Simulation summary

compound  space group  functional  result
In₂Se₃  C2/m, No. 12  r2SCAN+rVV10  stiffness coefficient c44 18.3 GPa; stiffness coefficient c55 28.6 GPa; stiffness coefficient c66 26.3 GPa; stiffness coefficient c15 -0.5 GPa; stiffness coefficient c25 0.9 GPa; stiffness coefficient c35 -0.6 GPa
NaReH₂Cl₈  P-1, No. 2  r2SCAN+rVV10  stiffness coefficient c24 2.2 GPa; stiffness coefficient c25 0.1 GPa; stiffness coefficient c26 2.5 GPa; stiffness coefficient c34 -1.3 GPa; stiffness coefficient c35 -1.6 GPa; stiffness coefficient c36 0.5 GPa
MgZnS₂  Pmc2₁, No. 26  r²SCAN  stiffness coefficient c11 106 GPa; stiffness coefficient c12 52.6 GPa; stiffness coefficient c13 43.4 GPa; stiffness coefficient c22 106 GPa; stiffness coefficient c23 46.9 GPa; stiffness coefficient c33 116 GPa
Cr5Se8  C2/m  r²SCAN  stiffness coefficient c46 -3.4 GPa
TiTaS4  C2/m  r2SCAN+rVV10  stiffness coefficient c11 47.0 GPa; stiffness coefficient c12 18.6 GPa; stiffness coefficient c13 30.7 GPa; stiffness coefficient c22 176 GPa; stiffness coefficient c23 24.8 GPa; stiffness coefficient c33 132 GPa
Fr₂RaNb₂O₇  C2/m, No. 12  r²SCAN  stiffness coefficient c11 122 GPa; stiffness coefficient c12 -5.4 GPa; stiffness coefficient c13 22.7 GPa; stiffness coefficient c22 147 GPa; stiffness coefficient c23 23.4 GPa; stiffness coefficient c33 40.1 GPa
Mg₂MoO₄  P4₁22, No. 91  r2SCAN+U  stiffness coefficient c11 278 GPa; stiffness coefficient c12 69.2 GPa; stiffness coefficient c13 113 GPa; stiffness coefficient c33 214 GPa; stiffness coefficient c44 69.0 GPa; stiffness coefficient c66 44.9 GPa
CsEuS2  P63/mmc  r2SCAN+rVV10  stiffness coefficient c11 66.3 GPa; stiffness coefficient c12 24.6 GPa; stiffness coefficient c13 25.6 GPa; stiffness coefficient c33 73.4 GPa; stiffness coefficient c44 21.5 GPa
Ti₄Pd₃Al₂  C2/m, No. 12  r²SCAN  stiffness coefficient c11 250 GPa; stiffness coefficient c12 89.0 GPa; stiffness coefficient c13 104 GPa; stiffness coefficient c22 195 GPa; stiffness coefficient c23 130 GPa; stiffness coefficient c33 192 GPa
BaRhIrP₂  I-4m2, No. 119  r²SCAN  stiffness coefficient c11 224 GPa; stiffness coefficient c12 97.6 GPa; stiffness coefficient c13 53.8 GPa; stiffness coefficient c33 130 GPa; stiffness coefficient c44 35.6 GPa; stiffness coefficient c66 111 GPa
Ba3MgW2O9  C2  r2SCAN+U  stiffness coefficient c46 -2.2 GPa
LaSc4  I4/m  r²SCAN  stiffness coefficient c16 -20.4 GPa
YbTaO₄  P2/c, No. 13  r²SCAN  stiffness coefficient c44 58.4 GPa; stiffness coefficient c55 75.9 GPa; stiffness coefficient c66 73.9 GPa; stiffness coefficient c15 17.8 GPa; stiffness coefficient c25 -7.5 GPa; stiffness coefficient c35 13.3 GPa
Ti6VSb2  P-62m  r²SCAN  stiffness coefficient c11 166 GPa; stiffness coefficient c12 106 GPa; stiffness coefficient c13 83.6 GPa; stiffness coefficient c33 152 GPa; stiffness coefficient c44 72.4 GPa
La2MgPt4Si3  P-4m2  r²SCAN  stiffness coefficient c11 211 GPa; stiffness coefficient c12 77.5 GPa; stiffness coefficient c13 115 GPa; stiffness coefficient c33 191 GPa; stiffness coefficient c44 58.3 GPa; stiffness coefficient c66 16.3 GPa
SrAg₂GeSe₂S₂  C2, No. 5  r²SCAN  stiffness coefficient c46 -0.4 GPa